Computed values

[r²SCAN+rVV10] FSe [#1]: electron density of states mass = 2.3 m_e, effective density of conduction states at 300 K = 8.9e+19 per cm³, distance to the next conduction band = 0.34 eV, hole mass = 1.7 m_e, hole density of states mass = 3.6 m_e, effective density of valence states at 300 K = 1.7e+20 per cm³
[HSEsol] MgSe3Zn2 [#36]: volume = 24 Å³/atom